r2SCAN run on Zn2CdS3 [Cc], 300 K finished: κL along a = 11 W m-1 K-1, lattice thermal conductivity along the b axis = 9.8 W m-1 K-1, κL,c = 11 W m-1 K-1
r2SCAN run on ZnSmPmLi [P4mm], neutral vacant Sm site (Va_Sm), Sm-rich conditions finished: formation energy without structural relaxation = 1.99 eV
r²SCAN+rVV10 run on ZnInSnCl5 [C2/c] finished: volume per atom = 29.4 Å³/atom
LDA run on ZnCu2Mg4(0001) [R-3m], 14.1 Å slab finished: electronic density of states near the Fermi level (within about 0.2 eV) = 0.389 states/eV per atom
r2SCAN run on Ga3AlN4 [P-43m] finished: electronic contribution to the dielectric constant = 5.12, lattice contribution to the permittivity ε_latt = 4.24, optical index n = 2.26, birefringence Δn = 0.000, sub-gap reflectivity R = 0.150, high-frequency polarizability α∞ = 12.3 Å³ per formula unit
r2SCAN run on PdAu3Zn [P-1] finished: calculated energy gap = 0.00 eV
r²SCAN+rVV10 run on BiAu2Ba2Cs [P-3m1] finished: volume per atom = 35.1 Å³/atom
PBEsol run on LiHg2TlTe2Se2 [C2] finished: formation enthalpy = -0.33 eV per atom